* SrIr₂Sb₂ [C2/m]: DFT-r2SCAN electron occupation of the 5d subshell per iridium atom 8.4, centre of gravity of the occupied Ir 5d states with respect to the Fermi energy -2.66 eV, electron occupation of the 5s subshell per antimony atom 1.7, centre of gravity of the occupied Sb 5s states with respect to the Fermi energy -10.16 eV, electron occupation of the 5p subshell per antimony atom 3.5, centre of gravity of the occupied Sb 5p states with respect to the Fermi energy -4.11 eV
* HfFeGe [I4/mmm]: DFT-r2SCAN electron occupation of the 4p subshell per germanium atom 3.2, centre of gravity of the occupied Ge 4p states with respect to the Fermi energy -3.47 eV
* Rb₂PbNpS₄ [P2/m]: r2SCAN+rVV10 electron occupation of the 4p subshell per rubidium atom 6.0, VBM-referenced center of mass of the occupied Rb 4p partial DOS -10.86 eV, electron occupation of the 6s subshell per lead atom 1.9, VBM-referenced center of mass of the occupied Pb 6s partial DOS -6.46 eV, electron occupation of the 6p subshell per lead atom 1.5, electron occupation of the 6d subshell per neptunium atom 2.3
* Ag7Zn3Ga2 [Fmmm]: DFT-r2SCAN electron occupation of the 4p subshell per gallium atom 3.0, centre of gravity of the occupied Ga 4p states with respect to the Fermi energy -3.47 eV
* Ir6Zn5Ga [Immm]: DFT-r2SCAN electron occupation of the 5d subshell per iridium atom 8.4, centre of gravity of the occupied Ir 5d states with respect to the Fermi energy -2.34 eV, electron occupation of the 3d subshell per zinc atom 9.9, centre of gravity of the occupied Zn 3d states with respect to the Fermi energy -6.83 eV, electron occupation of the 4s subshell per gallium atom 1.2, centre of gravity of the occupied Ga 4s states with respect to the Fermi energy -7.68 eV
* In₂SnSe [I-42d]: r2SCAN+rVV10 electron occupation of the 5s subshell per indium atom 1.2, centre of gravity of the occupied In 5s states with respect to the Fermi energy -5.50 eV, electron occupation of the 5p subshell per indium atom 1.7, electron occupation of the 5s subshell per tin atom 1.3, centre of gravity of the occupied Sn 5s states with respect to the Fermi energy -7.23 eV, electron occupation of the 5p subshell per tin atom 2.8
* BaAcFeO₄ [I4mm]: r2SCAN+U electron occupation of the 5p subshell per barium atom 5.8, VBM-referenced center of mass of the occupied Ba 5p partial DOS -10.69 eV, electron occupation of the 3d subshell per iron atom 5.7, VBM-referenced center of mass of the occupied Fe 3d partial DOS -5.38 eV, electron occupation of the 6d subshell per actinium atom 1.1, VBM-referenced center of mass of the occupied Ac 6d partial DOS -2.43 eV
* La(HCO2)3 [R3m]: DFT-r2SCAN electron occupation of the 5d subshell per lanthanum atom 1.1, VBM-referenced center of mass of the occupied La 5d partial DOS -3.63 eV, electron occupation of the 4f subshell per lanthanum atom 0.2, VBM-referenced center of mass of the occupied La 4f partial DOS -2.40 eV, electron occupation of the 1s subshell per hydrogen atom 0.8, VBM-referenced center of mass of the occupied H 1s partial DOS -5.34 eV
* Ca₃Co₂Te₂O₁₂ [P1]: r2SCAN+U electron occupation of the 2p subshell per oxygen atom 5.1, VBM-referenced center of mass of the occupied O 2p partial DOS -2.20 eV
* ZrAuAl [Pnma]: DFT-r2SCAN electron occupation of the 4d subshell per zirconium atom 3.1, centre of gravity of the occupied Zr 4d states with respect to the Fermi energy -2.09 eV, electron occupation of the 5d subshell per gold atom 9.5, centre of gravity of the occupied Au 5d states with respect to the Fermi energy -5.74 eV, electron occupation of the 3p subshell per aluminum atom 2.6, centre of gravity of the occupied Al 3p states with respect to the Fermi energy -3.11 eV
* YIrAs [P-62m]: DFT-r2SCAN electron occupation of the 4p subshell per arsenic atom 3.6, centre of gravity of the occupied As 4p states with respect to the Fermi energy -4.58 eV